Simulation summary

According to r2SCAN meta-GGA, Sr2MgIn (Fm-3m) has a reflectance at a wavelength of 450 nm of 66 %, a reflectance at a wavelength of 550 nm of 65 %, a reflectance at a wavelength of 633 nm of 60 % and a reflectance at a wavelength of 650 nm of 60 %.